First-principles data

At the r2SCAN meta-GGA level, Tl2ZnSnSe4 in No. 121 shows a unit cell volume of 440.7 Å³ and a number of atoms in the cell of 16.
At the DFT (PBEsol) level, YAuSi in No. 187 (remark: doubtful: it relaxed to a cell whose proportions differ from the given one's by over 8%) shows a unit cell volume of 59.33 Å³ and a number of formula units Z of 1.
According to OFR2, 1T-PdSe2 has a unit cell volume (Z = 1) of 58.91 Å³.
At the rVV10 level, CuAg7S4 in No. 8 shows a unit cell volume of 474.6 Å³ and a number of formula units Z of 2.